N4 Ta1 Ti4 [I4/m], (001) facet | learned potential, on a structure that it relaxed and DFT didn't | H adsorption energy from a machine-learned potential (geometry optimized with that potential, not DFT) -0.52 eV | N adsorption energy from a machine-learned potential (geometry optimized with that potential, not DFT) -2.93 eV | N₂ adsorption energy from a machine learning potential (structure relaxed with that potential, not DFT) -1.20 eV